crystal, symmetry, theory, cell volume V (Z = 4) [Å³], volume per atom [Å³]
CuPSe, Pnma, MACE-MPA-0 (machine-learned potential), 236.3, 19.69